1. monoclinic V$_5$TaC$_4$ in C2/m: r2SCAN meta-GGA energy above the ground-state hull 111 meV/atom, cohesive energy 6.71 eV/atom, DOS at E$_F$ 0.51 per eV per atom, unenhanced Sommerfeld coefficient γ 12.1 mJ/(mol K²), D$_{calc}$ 7.43 g cm⁻³, SOC-corrected formation energy -0.529 eV/atom
2. Gd3AlC in Pm-3m: r2SCAN meta-GGA energy above the ground-state hull 0.0 meV/atom, cohesive energy 5.05 eV/atom, DOS at E$_F$ 0.08 per eV per atom, unenhanced Sommerfeld coefficient γ 0.95 mJ/(mol K²), D$_{calc}$ 7.02 g cm⁻³
3. hexagonal CuCaGe in P$\bar{6}$m2: r2SCAN meta-GGA energy above the ground-state hull 21 meV/atom, cohesive energy 3.78 eV/atom, DOS at E$_F$ 0.36 per eV per atom, unenhanced Sommerfeld coefficient γ 2.52 mJ/(mol K²), D$_{calc}$ 4.90 g cm⁻³
4. Pd4CuZn5 in P4/mmm: r2SCAN meta-GGA energy above the ground-state hull 10 meV/atom, cohesive energy 3.25 eV/atom, DOS at E$_F$ 0.23 per eV per atom, unenhanced Sommerfeld coefficient γ 5.5 mJ/(mol K²), D$_{calc}$ 9.94 g cm⁻³
5. cubic La$_8$GeSe$_7$ in Fm$\bar{3}$m: r2SCAN+rVV10 energy above the ground-state hull 1 meV/atom, cohesive energy 5.70 eV/atom, DOS at E$_F$ 0.54 per eV per atom, unenhanced Sommerfeld coefficient γ 20.5 mJ/(mol K²), D$_{calc}$ 6.33 g cm⁻³
6. orthorhombic CuRhNiHf in Pmmm: r2SCAN meta-GGA energy above the ground-state hull 8 meV/atom, cohesive energy 5.64 eV/atom, DOS at E$_F$ 0.23 per eV per atom, unenhanced Sommerfeld coefficient γ 2.20 mJ/(mol K²), D$_{calc}$ 12.14 g cm⁻³, SOC-corrected formation energy -0.561 eV/atom
7. tetragonal ZnPt$_4$Gd$_2$Si$_3$ in P$\bar{4}$m2: r2SCAN meta-GGA energy above the ground-state hull 0.0 meV/atom, cohesive energy 5.72 eV/atom, DOS at E$_F$ 0.44 per eV per atom, unenhanced Sommerfeld coefficient γ 10.3 mJ/(mol K²), D$_{calc}$ 11.78 g cm⁻³, SOC-corrected formation energy -1.087 eV/atom
8. orthorhombic TcPuB$_4$ in Pbam: r2SCAN meta-GGA energy above the ground-state hull 0.0 meV/atom, cohesive energy 6.32 eV/atom, DOS at E$_F$ 0.52 per eV per atom, unenhanced Sommerfeld coefficient γ 7.38 mJ/(mol K²), D$_{calc}$ 10.26 g cm⁻³, SOC-corrected formation energy -0.629 eV/atom